Within r2SCAN shifted to the HSE06 gap, Al2GeS4 in Cccm is found to have an onset of direct absorption at 1 per μm of 3.17 eV, a calculated onset above band gap of 0.25 eV, an onset of direct absorption at 10 per μm of 3.26 eV, a direct absorption at 589 nm of 0.00 per μm and an efficiency of an ideal solar cell 0.5 μm thick by direct absorption of 3.1 %.